MgGa4O7 [C2/c], substitutional Mn impurity at the Mg site (MnMg); r2SCAN with HSE06 band edges; unpaired electrons (charge +2) 3; unpaired electrons (charge +1) 4; unpaired electrons (charge 0) 5
ZnAl2GeN4 [I-42m], Al on Ge's site; r2SCAN with HSE06 band edges; unpaired electrons (charge 0) 1; unpaired electrons (charge -1) 0.00
CdInPSe [R3m], substitutional O impurity at the P site (OP); r2SCAN+rVV10 with HSE06 band edges; unpaired electrons (charge +1) 0.00; unpaired electrons (charge 0) 1
Ba2MgC6O6N6 [R-3], Li on Mg's site; r2SCAN with HSE06 band edges (remark: further charges may be stable); unpaired electrons (charge 0) 1; unpaired electrons (charge -1) 0.00
Li2In2SiSe6 [Cc], Li monovacancy (VLi), 4a site at (0, 0.1, 0); r2SCAN+rVV10 with HSE06 band edges (remark: further charges may be stable); unpaired electrons (charge 0) 1; unpaired electrons (charge -1) 0.00
In6WO12 [R-3], Cr on In's site; r2SCAN with HSE06 band edges; unpaired electrons (charge +3) 0.00; unpaired electrons (charge +2) 1; unpaired electrons (charge +1) 2; unpaired electrons (charge 0) 3
zincblende InP, substitutional Ge impurity at the P site (GeP); r2SCAN+rVV10 with HSE06 band edges (remark: further charges may be stable); unpaired electrons (charge 0) 1; unpaired electrons (charge -1) 0.00
Y3Au3Bi4 [I-43d], interstitial H (H_i); r2SCAN+rVV10 with HSE06 band edges; unpaired electrons (charge +1) 0.00; unpaired electrons (charge 0) 1; unpaired electrons (charge -1) 0.00
Zn3TeSe2 [Cc], Te-on-Zn antisite defect (TeZn), 4a site at (0.03, 0.41, 0.02); r2SCAN+rVV10 with HSE06 band edges; unpaired electrons (charge +2) 0.00; unpaired electrons (charge +1) 1; unpaired electrons (charge 0) 0.00; unpaired electrons (charge -1) 1; unpaired electrons (charge -2) 0.00
C8H20Cl4N2Pb [P21/c], substitutional O impurity at the Cl site (OCl), on the 4e position, fractional coordinates 0.23, 0.07, 0.15; r2SCAN+rVV10 with HSE06 band edges (remark: further charges may be stable; By its imaginary polar vibration the perfect crystal would distort at 0 K, and these numbers are for the undistorted form); unpaired electrons (charge 0) 1; unpaired electrons (charge -1) 0.00
tetragonal SrWO4, W-on-Sr antisite defect (WSr); r2SCAN with HSE06 band edges; unpaired electrons (charge -2) 0.00
ScAlTeO6 [P-31c], Sc monovacancy (VSc); r2SCAN with HSE06 band edges; unpaired electrons (charge -2) 1; unpaired electrons (charge -3) 0.00
Al4C2SeS [I-4], N on Se's site; r2SCAN with HSE06 band edges (remark: further charges may be stable); unpaired electrons (charge 0) 1; unpaired electrons (charge -1) 0.00
SrSnTeO6 [P312], substitutional Sb impurity at the Sn site (SbSn); r2SCAN with HSE06 band edges (remark: further charges may be stable); unpaired electrons (charge +1) 0.00; unpaired electrons (charge 0) 1
grossular garnet Ca3Al2Si3O12, Al-on-Ca antisite defect (AlCa); r2SCAN with HSE06 band edges; unpaired electrons (charge +1) 0.00; unpaired electrons (charge 0) 1; unpaired electrons (charge -1) 0.00
K6Na3GaSb4 [P63/mmc], substitutional C impurity at the Sb site (CSb), 6h site at (0.48, 0.96, 0.25); r2SCAN+rVV10 with HSE06 band edges; unpaired electrons (charge +2) 1; unpaired electrons (charge 0) 1; unpaired electrons (charge -1) 0.00